Computed values

Compound, Space group, Functional, net magnetization [T], Electron spin polarisation at εF [%]
Al1 Co1 La2 Mg1, P4/mmm, r²SCAN, 0.052, 0.0